Computed values

* orthorhombic HfPd5 (space group Cmmm): SevenNet-l3i5 (machine-learned potential) lowest optical phonon frequency at Γ (imaginary shown as negative) 97.64 cm-1
* Fe7P4 (space group P-6m2): r²SCAN closest Fe–P contact distance 2.15 angstrom
* monoclinic CeCuOTe (space group P2_1/m): r²SCAN avg. Bader vol. (Ce) 19.3 Å³, avg. Bader vol. (Cu) 14.6 Å³, avg. Bader vol. (O) 13.3 Å³, avg. Bader vol. (Te) 32.9 Å³
* orthorhombic Ca2LaN4Ta (space group Pmn2_1): r²SCAN highest polar LO phonon frequency 799 cm-1
* orthorhombic S2SeSn3 (space group Immm): r2SCAN+rVV10 real part of the dielectric function at 633 nm 19, imaginary part of the dielectric function at 633 nm 32
* monoclinic Ir3MgP2 (space group C2/m): r²SCAN closest Ir–P contact distance 2.22 angstrom, closest Mg–Ir contact distance 2.74 angstrom
* tetragonal strontium disulfide (space group I4/mcm): r²SCAN vibrational Helmholtz free energy at 50 K 34 meV per atom, vibrational Helmholtz free energy at 100 K 31 meV per atom, vibrational Helmholtz free energy at 200 K 13 meV per atom, vibrational Helmholtz free energy at 298 K -16 meV per atom, vibrational Helmholtz free energy at 600 K -145 meV per atom, vibrational Helmholtz free energy at 1000 K -376 meV per atom
* tetragonal Br4Cl2PtTl2 (space group I4/mmm): r2SCAN+SOC average electron effective mass 0.53 mₑ